First-principles data

Formula; System; Theory; Remark; Result
TiSi(010)/Si(110), Cl interstitial at the interface; 1.59×10¹⁴ atoms/cm²; DFT (r2SCAN); "another sort of site lies lower; the contact is strongly strained; a lone dopant may differ; an idealized interface; this method failed its lab check"; "segregation energy (from the interior of Si) -2.05 eV; segregation energy (from the interior of TiSi) -4.15 eV; partition energy (inside TiSi less inside Si) 2.10 eV"
Zr in place of Pt at the interface of PtSi(001) on Si(001); 0.84×10¹⁴ per cm²; DFT (r2SCAN); "an idealized interface; this method failed its lab check"; segregation energy (from the interior of PtSi) -1.61 eV
tin incorporated on aluminum, gallium or indium sites at the interface between In0.5Al0.5P and the In0.5Ga0.5P(001) substrate; 0.78×10¹⁴ atoms/cm²; DFT (r2SCAN); -; "segregation energy (from the interior of In0.5Ga0.5P) 0.03 eV; segregation energy (from the interior of In0.5Al0.5P) -0.07 eV"